{"formula": "ScCoRhSn", "sg": "F-43m", "xc": "DFT-r2SCAN", "unit cell volume (Z = 4) [Å³]": 254.4, "volume per atom [Å³]": 15.90}
{"formula": "ordered AlAs0.25P0.75", "sg": "P63mc", "xc": "DFT-r2SCAN", "unit-cell volume (16 atoms) [Å³]": 337.9}
{"formula": "Rb2LiInCl6", "sg": "R-3m", "xc": "vdW-DF", "unit cell volume (hexagonal axes, Z = 6) [Å³]": 1743, "volume per atom [Å³]": 29.04}
{"formula": "LaNi4Pd8", "sg": "I4/mmm", "xc": "DFT-r2SCAN", "volume of the conventional unit cell (Z = 2) [Å³]": 390.8}